Calculations on LaAgSb2O5 (space group #14) with r2SCAN+rVV10 yield a magnetic moment of 0.00 μB/formula unit. With r2SCAN+rVV10, we obtain for K6AuTlSe3 (space group P63mc) a magnetic moment of 0.00 μB/formula unit. Calculations on CuHg3Br7 (space group #148) with r2SCAN+rVV10 yield a magnetic moment of 0.00 μB/formula unit. Calculations on YPt2Al (space group #225) with r2SCAN meta-GGA yield a magnetic moment of 0.00 μB/formula unit. Calculations on Ta4CoAl7 (space group #44) with DFT-LDA yield a magnetic moment of 0.40 μB/formula unit. Calculations on Ra2CuTeO6 (space group #139) with r2SCAN meta-GGA yield a magnetic moment of 0.00 μB/formula unit. Calculations on CsSrMn2Br8 (space group #147) with r2SCAN+U+rVV10 yield a magnetic moment of 9.0 μB/formula unit. Calculations on Ca2Rh3Zn (space group #166) with r2SCAN meta-GGA yield a magnetic moment of 0.00 μB/formula unit. Calculations on BaSn(PO4)2 (space group #148) with r2SCAN meta-GGA yield a magnetic moment of 0.00 μB/formula unit. With r2SCAN+rVV10, we obtain for Na2HgSnSe4 (space group #121) a magnetic moment of 0.00 μB/formula unit. With r2SCAN meta-GGA, we obtain for CoSb2O3Br2 (space group #2) (remark: not the ground state) a magnetic moment of 3.00 μB/formula unit. With r2SCAN meta-GGA, we obtain for GdRu2GeC (space group Cmcm) (remark: other calculations of this phase find no net moment) a magnetic moment of 7.08 μB/formula unit. With DFT (PBE), we obtain for MnFe2CoPt8 (space group Pmm2) (remark: another spin order may be lower) a magnetic moment of 14.41 μB/formula unit. Calculations on TaVSe5 (space group #12) with PBE+U (remark: another spin order may be lower) yield a magnetic moment of 1.62 μB/formula unit. Calculations on La2Ni11Al6 (space group #166) with r2SCAN meta-GGA yield a magnetic moment of 0.00 μB/formula unit. With r2SCAN meta-GGA, we obtain for Ca3Y5Cu2Zn2 (space group #6) a magnetic moment of 0.00 μB/formula unit. Calculations on stannite copper manganese tin sulfide with DFT (PBEsol) (remark: other calculations of this phase find no net moment) yield a magnetic moment of 4.88 μB/formula unit. With r2SCAN meta-GGA, we obtain for Fe2Co2Ni (space group #166) a magnetic moment of 10.43 μB/formula unit. With PBE+U, we obtain for V3WP4O20 (space group P2) a magnetic moment of 1.01 μB/formula unit. With DFT (PBE), we obtain for FeSnSe2 (space group #164) a magnetic moment of 0.00 μB/formula unit. Calculations on orthorhombic perovskite samarium orthoferrite with AM05 (remark: in its own antiferromagnetic order; 4f moments left out) yield a magnetic moment of 0.00 μB/formula unit. With r2SCAN meta-GGA, we obtain for CaSc2ThHfN5 (space group #8) a magnetic moment of 0.00 μB/formula unit. With DFT (PBEsol), we obtain for Ba2UAg2S5 (space group #12) a magnetic moment of 2.0 μB/formula unit. With r2SCAN+rVV10, we obtain for Na9Ti3AlAs8 (space group P1) a magnetic moment of 0.00 μB/formula unit.